Computed values

C<sub>4</sub>La<sub>2</sub>Mn in Ibam, orthorhombic | r²SCAN with spin–orbit coupling | magnetic anisotropy constant: 0.23 MJ/m³ | magnetic anisotropy energy: 0.15 meV per magnetic atom
CrRhBr6 in C2 | r²SCAN with spin–orbit coupling | magnetic anisotropy constant: 0.041 MJ/m³ | magnetic anisotropy energy: 0.054 meV per magnetic atom | spin magnetisation: 0.17 T
Au<sub>2</sub>Fe in C2/m, monoclinic | r²SCAN with spin–orbit coupling | magnetic anisotropy constant: 1.47 MJ/m³ | magnetic anisotropy energy: 0.44 meV per magnetic atom
FeNiPt<sub>3</sub> in C2/c, monoclinic | r²SCAN with spin–orbit coupling | magnetic anisotropy constant: 1.79 MJ/m³ | magnetic anisotropy energy: 0.39 meV per magnetic atom | magnetic anisotropy field: 5.2 T | magnetic hardness parameter: 1.72 | bound on the energy product: 151 kJ/m³ | spin magnetisation: 0.87 T
FeZnZr<sub>2</sub> in P4/mmm, tetragonal | r²SCAN with spin–orbit coupling | magnetic anisotropy constant: 0.13 MJ/m³ | spin magnetisation: 0.07 T
Pd<sub>4</sub>Pt<sub>3</sub>Rh in Pmm2, orthorhombic | r²SCAN with spin–orbit coupling | magnetic anisotropy constant: 3.55 MJ/m³ | magnetic hardness parameter: 5.61 | bound on the energy product: 28 kJ/m³ | spin magnetisation: 0.38 T
CaMn<sub>4</sub>O<sub>8</sub> in C2/m, monoclinic | r²SCAN with spin–orbit coupling | magnetic anisotropy constant: 1.30 MJ/m³ | magnetic anisotropy energy: 0.34 meV per magnetic atom | magnetic anisotropy field: 3.4 T | magnetic hardness parameter: 1.33 | bound on the energy product: 184 kJ/m³ | spin magnetisation: 0.96 T
MnCrO3 in P-1 | r²SCAN with spin–orbit coupling | magnetic anisotropy constant: 1.75 MJ/m³ | magnetic anisotropy energy: 0.27 meV per magnetic atom
CoFe<sub>4</sub>Ni in C2/m, monoclinic | r²SCAN with spin–orbit coupling | magnetic anisotropy constant: 0.31 MJ/m³ | magnetic anisotropy energy: 0.022 meV per magnetic atom | magnetic anisotropy field: 0.32 T | magnetic hardness parameter: 0.26 | bound on the energy product: 529 kJ/m³ | spin magnetisation: 2.38 T
Mn<sub>2</sub>Pd<sub>3</sub>Pt<sub>3</sub> in Pmmm, orthorhombic | r²SCAN with spin–orbit coupling | magnetic anisotropy constant: 0.55 MJ/m³
CuF<sub>6</sub>Na<sub>2</sub> in P2<sub>1</sub>/c, monoclinic | r²SCAN with spin–orbit coupling | magnetic anisotropy constant: 0.036 MJ/m³ | magnetic anisotropy energy: 0.025 meV per magnetic atom
MnSiY in Pnma, orthorhombic | r²SCAN with spin–orbit coupling | magnetic anisotropy constant: 0.057 MJ/m³ | magnetic anisotropy energy: 0.020 meV per magnetic atom
CrPt<sub>12</sub>V<sub>3</sub> in P4/mmm, tetragonal | r²SCAN with spin–orbit coupling | magnetic anisotropy constant: -0.56 MJ/m³ | magnetic anisotropy energy: -0.21 meV per magnetic atom | spin magnetisation: 0.35 T
Ga<sub>3</sub>MnNb<sub>2</sub> in R-3m, rhombohedral | r²SCAN with spin–orbit coupling | magnetic anisotropy constant: 0.21 MJ/m³ | magnetic anisotropy energy: 0.12 meV per magnetic atom
Ba<sub>2</sub>FeLuO<sub>6</sub> in Fm-3m, cubic | r²SCAN with spin–orbit coupling | magnetic anisotropy constant: -0.078 MJ/m³ | magnetic anisotropy energy: -0.066 meV per magnetic atom
MnRh<sub>3</sub>Zn<sub>4</sub> in P4/mmm, tetragonal | r²SCAN with spin–orbit coupling | magnetic anisotropy constant: -1.43 MJ/m³ | magnetic anisotropy energy: -0.97 meV per magnetic atom | spin magnetisation: 0.43 T
C40 Si<sub>2</sub>V in P6<sub>4</sub>22, hexagonal | r²SCAN with spin–orbit coupling | magnetic anisotropy constant: 0.0082 MJ/m³ | magnetic anisotropy energy: 0.0019 meV per magnetic atom
MoPt6Zn in P4/mmm | r²SCAN with spin–orbit coupling | magnetic anisotropy constant: 0.66 MJ/m³ | magnetic anisotropy energy: 0.50 meV per magnetic atom
AlV in Cmmm, orthorhombic | r²SCAN with spin–orbit coupling | magnetic anisotropy constant: 0.21 MJ/m³ | magnetic anisotropy energy: 0.037 meV per magnetic atom
AuCMn<sub>2</sub> in R-3m, rhombohedral | r²SCAN with spin–orbit coupling | magnetic anisotropy constant: -2.49 MJ/m³ | magnetic anisotropy energy: -0.38 meV per magnetic atom
Co<sub>3</sub>Mo<sub>2</sub>Rh<sub>3</sub> in P-6m2, hexagonal | r²SCAN with spin–orbit coupling | magnetic anisotropy constant: 0.83 MJ/m³ | magnetic anisotropy energy: 0.18 meV per magnetic atom
Cl<sub>9</sub>Cr<sub>2</sub>K<sub>3</sub>Na in P-3m1, trigonal | r²SCAN with spin–orbit coupling | magnetic anisotropy constant: 0.13 MJ/m³ | magnetic anisotropy energy: 0.15 meV per magnetic atom | magnetic anisotropy field: 1.5 T | magnetic hardness parameter: 1.81 | bound on the energy product: 10 kJ/m³ | spin magnetisation: 0.22 T
Ti3TaCo4 in R-3m | r²SCAN with spin–orbit coupling | magnetic anisotropy constant: 0.49 MJ/m³ | magnetic anisotropy energy: 0.083 meV per magnetic atom | magnetic anisotropy field: 2.5 T | magnetic hardness parameter: 1.60 | bound on the energy product: 48 kJ/m³ | spin magnetisation: 0.49 T